Calculated properties

monoclinic Ca$_5$MgTe$_6$ [C2/m], $\mathrm{Te_{i}}$ defect, at the chemical potential limit most favorable to the defect
functional: r²SCAN+rVV10 with HSE06 band edges
remark: further charges may be stable
ΔH$_f$ (E$_F$ = E$_{VBM}$ + E$_g$/2): 2.28 eV

orthorhombic (H$_3$O)LiSO$_4$ [Pna2$_1$], $\mathrm{N_{O}}$ defect, 4a site at x = 0.01, y = 0.3, z = 0.47, growth conditions giving the lowest defect formation energy
functional: r²SCAN with HSE06 band edges
ΔH$_f$ (E$_F$ = E$_{VBM}$ + E$_g$/2): 1.28 eV

orthorhombic CsTaB$_2$O$_6$ [Pmn2$_1$], $\mathrm{F_{O}}$ defect, 2a site at x = 0, y = 0.04, z = 0.38, growth conditions giving the lowest defect formation energy
functional: r²SCAN with HSE06 band edges
remark: further charges may be stable
ΔH$_f$ (E$_F$ = E$_{VBM}$ + E$_g$/2): -1.48 eV

defect zinc-blende Si$_3$P$_4$, $\mathrm{As_{Si}}$ defect, at the chemical potential limit most favorable to the defect
functional: r²SCAN with HSE06 band edges
remark: further charges may be stable
ΔH$_f$ (E$_F$ = E$_{VBM}$ + E$_g$/2): 0.88 eV

cubic MgCd$_3$O$_4$ [P-43m], $\mathrm{v_{Mg}}$ defect, at the chemical potential limit most favorable to the defect
functional: r²SCAN with HSE06 band edges
remark: further charges may be stable
ΔH$_f$ (E$_F$ = E$_{VBM}$ + E$_g$/2): 4.63 eV

half-Heusler LiAlGe, $\mathrm{v_{Ge}}$ defect, at the chemical potential limit most favorable to the defect
functional: r²SCAN with HSE06 band edges
remark: further charges may be stable
ΔH$_f$ (E$_F$ = E$_{VBM}$ + E$_g$/2): 2.67 eV

monoclinic NaPbB$_5$O$_9$ [P2$_1$/c], $\mathrm{Be_{B}}$ defect, 4e site at (0.33, 0.11, 0.73), most favorable growth conditions for the defect
functional: r²SCAN with HSE06 band edges
ΔH$_f$ (E$_F$ = E$_{VBM}$ + E$_g$/2): 0.11 eV

rhombohedral ZnInGaO$_4$ [R3m], $\mathrm{Rh_{Zn}}$ defect, at the chemical potential limit most favorable to the defect
functional: r²SCAN with HSE06 band edges
remark: further charges may be stable
ΔH$_f$ (E$_F$ = E$_{VBM}$ + E$_g$/2): 0.88 eV

monoclinic Ga$_3$AlN$_4$ [Pm], $\mathrm{C_{N}}$ defect, 1a site at x = 0.88, y = 0, z = 0.67, growth conditions giving the lowest defect formation energy
functional: r²SCAN with HSE06 band edges
ΔH$_f$ (E$_F$ = E$_{VBM}$ + E$_g$/2): 1.96 eV

ZnAs2 [P43212], Se on As's site, site 8b at 0.0 0.98 0.87, in the growth that favours it most
functional: r²SCAN with HSE06 band edges
ΔH$_f$ (E$_F$ = E$_{VBM}$ + E$_g$/2): 1.31 eV

zinc-blende GeSi [F-43m], P on Si's site, in the growth that favours it most
functional: r²SCAN with HSE06 band edges
remark: further charges may be stable
ΔH$_f$ (E$_F$ = E$_{VBM}$ + E$_g$/2): 0.69 eV

monoclinic C$_4$H$_4$CaO$_6$ [C2/c], $\mathrm{N_{O}}$ defect, Wyckoff position 8f (0.05, 0.34, 0.99), chemical potentials set by the host's decomposition products
functional: r²SCAN+rVV10 with HSE06 band edges
ΔH$_f$ (E$_F$ = E$_{VBM}$ + E$_g$/2): 2.42 eV

orthorhombic BaPdS$_2$ [Cmcm], $\mathrm{v_{Ba}}$ defect, at the chemical potential limit most favorable to the defect
functional: r²SCAN+rVV10 with HSE06 band edges
ΔH$_f$ (E$_F$ = E$_{VBM}$ + E$_g$/2): 1.98 eV

orthorhombic CsBF$_4$ [Pnma], $\mathrm{v_{F}}$ defect, Wyckoff position 4c at (0.4, 0.25, 0.84), growth conditions giving the defect its lowest formation energy
functional: r²SCAN with HSE06 band edges
ΔH$_f$ (E$_F$ = E$_{VBM}$ + E$_g$/2): 0.04 eV

orthorhombic Ca$_2$Sn, $\mathrm{Ca_{i}}$ defect, at the chemical potential limit most favorable to the defect
functional: r²SCAN with HSE06 band edges
remark: further charges may be stable
ΔH$_f$ (E$_F$ = E$_{VBM}$ + E$_g$/2): 2.10 eV

type-II clathrate Ge, $\mathrm{Si_{Ge}}$ defect, 8a site at x = 0.12, y = 0.12, z = 0.12, growth conditions giving the lowest defect formation energy
functional: r²SCAN with HSE06 band edges
ΔH$_f$ (E$_F$ = E$_{VBM}$ + E$_g$/2): 0.03 eV

α-AgGaO2 [R-3m], interstitial H, in equilibrium with the phases into which the crystal would decompose
functional: r²SCAN with HSE06 band edges
ΔH$_f$ (E$_F$ = E$_{VBM}$ + E$_g$/2): 1.45 eV

orthorhombic SrSnS$_3$ [Pnma], $\mathrm{S_{i}}$ defect, at the chemical potential limit most favorable to the defect
functional: r²SCAN with HSE06 band edges
ΔH$_f$ (E$_F$ = E$_{VBM}$ + E$_g$/2): 1.93 eV

orthorhombic GaTeCl [Pnnm], $\mathrm{v_{Ga}}$ defect, at the chemical potential limit most favorable to the defect
functional: r²SCAN+rVV10 with HSE06 band edges
remark: further charges may be stable
ΔH$_f$ (E$_F$ = E$_{VBM}$ + E$_g$/2): 1.88 eV

monoclinic AuSbO$_3$ [C2/m], $\mathrm{v_{Au}}$ defect, chemical potentials set by the host's decomposition products
functional: r²SCAN with HSE06 band edges
remark: further charges may be stable; The perfect crystal gains by a distortion that a defect or a carrier set off in another calculation, so it is probably unstable at 0 K, and these numbers are for the undistorted form
ΔH$_f$ (E$_F$ = E$_{VBM}$ + E$_g$/2): -0.04 eV

tetragonal AgMg$_2$AlSe$_4$ [I-42m], $\mathrm{Be_{Al}}$ defect, at the chemical potential limit most favorable to the defect
functional: r²SCAN+rVV10 with HSE06 band edges
remark: further charges may be stable
ΔH$_f$ (E$_F$ = E$_{VBM}$ + E$_g$/2): 0.44 eV

wolframite-type ScNbO4 [P2/c], O vacancy, site 4g at 0.28 0.39 0.06, in the growth that favours it most
functional: r²SCAN with HSE06 band edges
remark: further charges may be stable
ΔH$_f$ (E$_F$ = E$_{VBM}$ + E$_g$/2): -0.19 eV

hexagonal Cs$_3$B$_6$H$_{12}$Se$_4$Br [P6$_3$mc], $\mathrm{v_{H}}$ defect, 6c position, (x, y, z) = (0.43, 0.57, 0.8), μ$_i$ fixed by equilibrium with the crystal's decomposition products
functional: r²SCAN with HSE06 band edges
ΔH$_f$ (E$_F$ = E$_{VBM}$ + E$_g$/2): 1.87 eV

hexagonal Na$_6$MgS$_4$ [P6$_3$mc], $\mathrm{v_{Mg}}$ defect, at the chemical potential limit most favorable to the defect
functional: r²SCAN with HSE06 band edges
remark: further charges may be stable
ΔH$_f$ (E$_F$ = E$_{VBM}$ + E$_g$/2): 1.49 eV

Tl3VSe4 [I-43m], Fe on V's site, in the growth that favours it most
functional: r²SCAN+rVV10 with HSE06 band edges
remark: further charges may be stable
ΔH$_f$ (E$_F$ = E$_{VBM}$ + E$_g$/2): 0.83 eV

tetragonal In$_2$GeSe [I-42d], $\mathrm{Se_{i}}$ defect, at the chemical potential limit most favorable to the defect
functional: r²SCAN+rVV10 with HSE06 band edges
remark: further charges may be stable
ΔH$_f$ (E$_F$ = E$_{VBM}$ + E$_g$/2): 2.04 eV

rhombohedral Hf$_3$ZrS$_8$ [R-3m], $\mathrm{v_{Hf}}$ defect, at the chemical potential limit most favorable to the defect
functional: r²SCAN+rVV10 with HSE06 band edges
ΔH$_f$ (E$_F$ = E$_{VBM}$ + E$_g$/2): 3.63 eV

cubic La$_2$O$_3$ [Ia-3], $\mathrm{H_{i}}$ defect, at the chemical potential limit most favorable to the defect
functional: r²SCAN with HSE06 band edges
remark: further charges may be stable
ΔH$_f$ (E$_F$ = E$_{VBM}$ + E$_g$/2): 0.55 eV

tetragonal Na$_5$Pr$_4$Si$_4$O$_{16}$F [I-4], $\mathrm{H_{i}}$ defect, at the chemical potential limit most favorable to the defect
functional: r²SCAN with HSE06 band edges
ΔH$_f$ (E$_F$ = E$_{VBM}$ + E$_g$/2): 1.29 eV

rhombohedral LaMg$_3$Bi$_3$ [R-3], $\mathrm{Ni_{Mg}}$ defect, at the chemical potential limit most favorable to the defect
functional: r²SCAN+rVV10 with HSE06 band edges
ΔH$_f$ (E$_F$ = E$_{VBM}$ + E$_g$/2): 1.54 eV

Ca5Bi3F [I4/mcm], Bi vacancy, site 8h at 0.34 0.84 0, in the growth that favours it most
functional: r²SCAN+rVV10 with HSE06 band edges
remark: further charges may be stable
ΔH$_f$ (E$_F$ = E$_{VBM}$ + E$_g$/2): 0.97 eV

Cd4SeS3 [Pmn21], S on Se's site, in the growth that favours it most
functional: r²SCAN+rVV10 with HSE06 band edges
ΔH$_f$ (E$_F$ = E$_{VBM}$ + E$_g$/2): -0.03 eV